Mo2VTe6 (C2/m) by r2SCAN+rVV10 => electronic DOS in a window of about ±0.2 eV centered on the Fermi energy 0.412 states/eV per atom, near-EF spin polarization 28.83 %, max. atomic spin moment ms 1.937 Bohr magnetons
AgCu7, (100)-oriented film, around 7 angstroms thick, outermost silver swapped out for nickel by PBEsol (remark: doubtful) => electronic DOS in a window of about ±0.2 eV centered on the Fermi energy 0.364 states/eV per atom
Co2AsTe2 (P63/mmc), two-dimensional crystal, layer count 3 by HSE06+D3(BJ) => electronic DOS in a window of about ±0.2 eV centered on the Fermi energy 0.188 states/eV per atom
HfNb2Se6 (C2/m) by SG4 => electronic DOS in a window of about ±0.2 eV centered on the Fermi energy 0.562 states/eV per atom